With r²SCAN, we obtain for Mo3RhN [Pm-3m, no. 221] a hull distance of 120 meV/atom, a cohesive energy (E_coh) of 5.60 eV atom⁻¹, a density of states at the Fermi level of 0.92 per eV per atom, a Sommerfeld constant without mass enhancement of 10.85 mJ/(mol K²) and a D_calc of 10.01 g/cm^3. Calculations on Ti5Mn4Co [P4/mmm, no. 123] with PBEsol+DMFT yield an electronic heat capacity coefficient of 34.39 mJ/(mol K²). Calculations on PaPuP2 [R-3m] with r²SCAN yield a hull distance of 0.0 meV/atom, a cohesive energy (E_coh) of 5.61 eV atom⁻¹, a density of states at the Fermi level of 0.68 per eV per atom, a Sommerfeld constant without mass enhancement of 6.44 mJ/(mol K²), a D_calc of 9.84 g/cm^3 and an energy of formation including the spin-orbit interaction of -1.538 eV atom⁻¹. With r²SCAN, we obtain for Sr5Ga6O14 [P21/c, no. 14] a C_v(50 K) of 100 J/(mol K), a C_v(100 K) of 240 J/(mol K), a C_v(200 K) of 405 J/(mol K), a C_v(298 K) of 492 J/(mol K), a C_v(600 K) of 582 J/(mol K) and a C_v(1000 K) of 608 J/(mol K).